Calculated properties

| Compound | Symmetry | Case | Theory | Minimum optical phonon frequency ω<sub>min</sub> at the Γ point (imaginary modes negative) [1/cm] |
|---|---|---|---|---|
| GaMn | P2<sub>1</sub>3, #198 | - | PBEsol | 78.28 |
| B<sub>2</sub>PSb | P-4m2, #115 | - | MACE-MPA-0 (machine-learned potential) | 151.9 |
| D022 NbPd<sub>3</sub> | I4/mmm, #139 | shear strain of +3.6% between the [110] and [001] directions | r2SCAN | 140.4 |
| SrIrZn | P-6m2 | - | PET-OMat-S (machine-learned potential) | 95.61 |